HSE06 + spin-orbit coupling gives CB electrons in B1 lanthanum monoarsenide a maximum S²σ/τ at 300 K of 5.2 ×10¹⁰ W/(m K² s), a maximum S²σ/τ at 600 K of 17 ×10¹⁰ W/(m K² s) and a maximum S²σ/τ at 900 K of 33 ×10¹⁰ W/(m K² s). r2SCAN + spin-orbit coupling gives CB electrons in Ru2SeS3 (P2_1, monoclinic) (remark: The undoped crystal's own electrons and holes change the coefficient by 10 μV/K or more up to 10¹⁹ per cm³ at 900 K, and the second set's often at heavier doping and lower temperature too. Those values hang on the gap, and on giving electrons and holes the same relaxation time. r2SCAN usually makes a gap too narrow. HSE06 gives these bands a gap of 1.45 eV) a maximum S²σ/τ at 300 K of 2.4 ×10¹⁰ W/(m K² s), a maximum S²σ/τ at 600 K of 6.7 ×10¹⁰ W/(m K² s) and a maximum S²σ/τ at 900 K of 12 ×10¹⁰ W/(m K² s). HSE06 + spin-orbit coupling gives CB electrons in moganite (silicon dioxide) (C2/c, monoclinic) a maximum S²σ/τ at 300 K of 2.9 ×10¹⁰ W/(m K² s), a maximum S²σ/τ at 600 K of 8.3 ×10¹⁰ W/(m K² s) and a maximum S²σ/τ at 900 K of 15 ×10¹⁰ W/(m K² s). HSE06 + spin-orbit coupling predicts that free holes in InMo3Se3 (P6_3/m, hexagonal) has a maximum S²σ/τ at 600 K of 0.52 ×10¹⁰ W/(m K² s) and a maximum S²σ/τ at 900 K of 0.053 ×10¹⁰ W/(m K² s). HSE06 + spin-orbit coupling predicts that CB electrons in AuGaSe2 (P4_2/m, tetragonal) has a maximum S²σ/τ at 300 K of 5.0 ×10¹⁰ W/(m K² s), a maximum S²σ/τ at 600 K of 17 ×10¹⁰ W/(m K² s) and a maximum S²σ/τ at 900 K of 33 ×10¹⁰ W/(m K² s). HSE06 + spin-orbit coupling gives free holes in C3A (I4/mmm, tetragonal) a maximum S²σ/τ at 300 K of 6.2 ×10¹⁰ W/(m K² s), a maximum S²σ/τ at 600 K of 14 ×10¹⁰ W/(m K² s) and a maximum S²σ/τ at 900 K of 26 ×10¹⁰ W/(m K² s). r2SCAN + spin-orbit coupling gives free holes in caesium hypophosphite (Pnma, orthorhombic) (remark: The holes are so heavy that they may hop rather than move in bands, which the calculation assumes) a maximum S²σ/τ at 300 K of 10 ×10¹⁰ W/(m K² s). HSE06 + spin-orbit coupling predicts that CB electrons in AsTeSe (C2/m, monoclinic) has a maximum S²σ/τ at 300 K for abs(S) ≥ 100 μV/K of 15 ×10¹⁰ W/(m K² s). HSE06 gives free holes in Li3NdSb2 (P-3m1, trigonal) a maximum S²σ/τ at 300 K of 5.1 ×10¹⁰ W/(m K² s), a maximum S²σ/τ at 600 K of 19 ×10¹⁰ W/(m K² s) and a maximum S²σ/τ at 900 K of 39 ×10¹⁰ W/(m K² s). r2SCAN + spin-orbit coupling gives holes in Cu2MgSnSe4 (I-42m) (remark: The undoped crystal's own electrons and holes change the coefficient by 10 μV/K or more up to 10¹⁸ per cm³ at 300 K, up to 10¹⁹ at 600 K and up to 10²⁰ at 900 K, and the second set's often at heavier doping and lower temperature too. Those values, of which some even have their sign reversed, hang on the gap, and on giving electrons and holes the same relaxation time. r2SCAN usually makes a gap too narrow. HSE06 gives these bands a gap of 0.91 eV) a maximum S²σ/τ at 300 K for abs(S) ≥ 100 μV/K of 15 ×10¹⁰ W/(m K² s). HSE06 + spin-orbit coupling gives CB electrons in HgZn2S3 (Fdd2, orthorhombic) a maximum S²σ/τ at 300 K of 1.7 ×10¹⁰ W/(m K² s), a maximum S²σ/τ at 600 K of 4.5 ×10¹⁰ W/(m K² s) and a maximum S²σ/τ at 900 K of 8.1 ×10¹⁰ W/(m K² s). r2SCAN + spin-orbit coupling gives free holes in potassium lanthanum sulfide (R-3m, rhombohedral) a maximum S²σ/τ at 300 K of 20 ×10¹⁰ W/(m K² s), a maximum S²σ/τ at 600 K of 38 ×10¹⁰ W/(m K² s) and a maximum S²σ/τ at 900 K of 48 ×10¹⁰ W/(m K² s). HSE06 + spin-orbit coupling predicts that CB electrons in Ba2Ag2SbP (P-6m2, hexagonal) has a maximum S²σ/τ at 300 K for abs(S) ≥ 100 μV/K of 15 ×10¹⁰ W/(m K² s). r2SCAN+U + spin-orbit coupling predicts that free holes in YCo3O6 (C2/m, monoclinic) has a maximum S²σ/τ at 300 K of 25 ×10¹⁰ W/(m K² s), a maximum S²σ/τ at 600 K of 37 ×10¹⁰ W/(m K² s) and a maximum S²σ/τ at 900 K of 39 ×10¹⁰ W/(m K² s). r2SCAN + spin-orbit coupling predicts that free holes in Mg2CdZn2Te5 (I-4m2, tetragonal) has a maximum S²σ/τ at 300 K of 5.2 ×10¹⁰ W/(m K² s), a maximum S²σ/τ at 600 K of 14 ×10¹⁰ W/(m K² s) and a maximum S²σ/τ at 900 K of 23 ×10¹⁰ W/(m K² s). r2SCAN + spin-orbit coupling gives CB electrons in tricalcium tungstate (P2_1/c, monoclinic) a maximum S²σ/τ at 300 K of 9.9 ×10¹⁰ W/(m K² s), a maximum S²σ/τ at 600 K of 23 ×10¹⁰ W/(m K² s) and a maximum S²σ/τ at 900 K of 27 ×10¹⁰ W/(m K² s). r2SCAN + spin-orbit coupling predicts that free holes in double perovskite barium lutetium tantalate has a maximum S²σ/τ at 300 K of 22 ×10¹⁰ W/(m K² s), a maximum S²σ/τ at 600 K of 40 ×10¹⁰ W/(m K² s) and a maximum S²σ/τ at 900 K of 45 ×10¹⁰ W/(m K² s). r2SCAN + spin-orbit coupling gives free holes in LaAgPb (P6_3mc, hexagonal) (remark: The undoped crystal's own electrons and holes change the coefficient by 10 μV/K or more up to 10²⁰ per cm³ at 300 K, up to 10²⁰ at 600 K and up to 10²⁰ at 900 K, and the second set's often at heavier doping and lower temperature too. Those values, of which some even have their sign reversed, hang on the overlap, and on giving electrons and holes the same relaxation time. r2SCAN can close a real gap) a maximum S²σ/τ at 300 K of 3.2 ×10¹⁰ W/(m K² s), a maximum S²σ/τ at 600 K of 11 ×10¹⁰ W/(m K² s) and a maximum S²σ/τ at 900 K of 18 ×10¹⁰ W/(m K² s). r2SCAN + spin-orbit coupling gives free holes in CsTbS2 (R-3m, rhombohedral) a maximum S²σ/τ at 300 K for abs(S) ≥ 100 μV/K of 7.5 ×10¹⁰ W/(m K² s). HSE06 + spin-orbit coupling gives free holes in kilchoanite (tricalcium disilicate) (remark: The holes are so heavy that they may hop rather than move in bands, which the calculation assumes) a maximum S²σ/τ at 300 K of 4.8 ×10¹⁰ W/(m K² s), a maximum S²σ/τ at 600 K of 6.6 ×10¹⁰ W/(m K² s) and a maximum S²σ/τ at 900 K of 7.4 ×10¹⁰ W/(m K² s). HSE06 + spin-orbit coupling gives CB electrons in bismuth orthoborate (P2_1/c, monoclinic) a maximum S²σ/τ at 300 K of 16 ×10¹⁰ W/(m K² s), a maximum S²σ/τ at 600 K of 26 ×10¹⁰ W/(m K² s) and a maximum S²σ/τ at 900 K of 29 ×10¹⁰ W/(m K² s). r2SCAN + spin-orbit coupling predicts that CB electrons in Bi6WO12 (R-3, rhombohedral) has a maximum S²σ/τ at 300 K of 7.7 ×10¹⁰ W/(m K² s), a maximum S²σ/τ at 600 K of 17 ×10¹⁰ W/(m K² s) and a maximum S²σ/τ at 900 K of 24 ×10¹⁰ W/(m K² s). HSE06 + spin-orbit coupling predicts that CB electrons in Be2GeSiP4 (I-4, tetragonal) has a maximum S²σ/τ at 300 K of 8.4 ×10¹⁰ W/(m K² s), a maximum S²σ/τ at 600 K of 26 ×10¹⁰ W/(m K² s) and a maximum S²σ/τ at 900 K of 51 ×10¹⁰ W/(m K² s). HSE06 + spin-orbit coupling predicts that free holes in PtS4F (P-1, triclinic) has a maximum S²σ/τ at 300 K for abs(S) ≥ 100 μV/K of 9.1 ×10¹⁰ W/(m K² s). r2SCAN + spin-orbit coupling gives free holes in CaCuScTe3 (P2_1/m, monoclinic) (remark: The undoped crystal's own electrons and holes change the coefficient by 10 μV/K or more up to 10¹⁹ per cm³ at 600 K and up to 10²⁰ at 900 K, and the second set's often at heavier doping and lower temperature too. Those values, of which some even have their sign reversed, hang on the gap, and on giving electrons and holes the same relaxation time. r2SCAN usually makes a gap too narrow. HSE06 gives these bands a gap of 0.70 eV) a maximum S²σ/τ at 300 K of 4.6 ×10¹⁰ W/(m K² s), a maximum S²σ/τ at 600 K of 13 ×10¹⁰ W/(m K² s) and a maximum S²σ/τ at 900 K of 21 ×10¹⁰ W/(m K² s). HSE06 + spin-orbit coupling predicts that free holes in hydrophilite (calcium dichloride) has a maximum S²σ/τ at 300 K of 18 ×10¹⁰ W/(m K² s), a maximum S²σ/τ at 600 K of 34 ×10¹⁰ W/(m K² s) and a maximum S²σ/τ at 900 K of 38 ×10¹⁰ W/(m K² s). r2SCAN + spin-orbit coupling predicts that holes in Zn2GeS4 (I-42m) has a maximum S²σ/τ at 300 K of 33 ×10¹⁰ W/(m K² s), a maximum S²σ/τ at 600 K of 59 ×10¹⁰ W/(m K² s) and a maximum S²σ/τ at 900 K of 67 ×10¹⁰ W/(m K² s). HSE06 + spin-orbit coupling gives electrons in Y3CuO6 (P-1) a maximum S²σ/τ at 300 K of 9.4 ×10¹⁰ W/(m K² s), a maximum S²σ/τ at 600 K of 18 ×10¹⁰ W/(m K² s) and a maximum S²σ/τ at 900 K of 23 ×10¹⁰ W/(m K² s). HSE06 + spin-orbit coupling gives free holes in K2AgP (Cmcm, orthorhombic) a maximum S²σ/τ at 300 K of 12 ×10¹⁰ W/(m K² s), a maximum S²σ/τ at 600 K of 23 ×10¹⁰ W/(m K² s) and a maximum S²σ/τ at 900 K of 32 ×10¹⁰ W/(m K² s). r2SCAN + spin-orbit coupling predicts that CB electrons in SrGaAsO (P6_3mc, hexagonal) has a maximum S²σ/τ at 300 K for abs(S) ≥ 100 μV/K of 7.3 ×10¹⁰ W/(m K² s), a maximum S²σ/τ at 600 K for abs(S) ≥ 100 μV/K of 18 ×10¹⁰ W/(m K² s) and a maximum S²σ/τ at 900 K for abs(S) ≥ 100 μV/K of 82 ×10¹⁰ W/(m K² s). r2SCAN + spin-orbit coupling gives free holes in KMo3Se3 (P6_3/m, hexagonal) (remark: The undoped crystal's own electrons and holes change the coefficient by 10 μV/K or more up to 10²⁰ per cm³ at 300 K, up to 10²⁰ at 600 K and up to 10²⁰ at 900 K, and the second set's often at heavier doping and lower temperature too. Those values, of which some even have their sign reversed, hang on the overlap, and on giving electrons and holes the same relaxation time. r2SCAN can close a real gap. HSE06 gives these bands no gap) a maximum S²σ/τ at 600 K of 0.71 ×10¹⁰ W/(m K² s) and a maximum S²σ/τ at 900 K of 0.032 ×10¹⁰ W/(m K² s). HSE06 + spin-orbit coupling gives CB electrons in potassium trithiotellurite (P2_1/c, monoclinic) a maximum S²σ/τ at 300 K of 17 ×10¹⁰ W/(m K² s), a maximum S²σ/τ at 600 K of 23 ×10¹⁰ W/(m K² s) and a maximum S²σ/τ at 900 K of 26 ×10¹⁰ W/(m K² s).